Computed values

| Formula | Symmetry | Functional | Remark | Hole mass (harmonic mean over directions) [m_e] |
|---|---|---|---|---|
| Al3N2P | No. 36 | HSE12s | doubtful | 0.966 |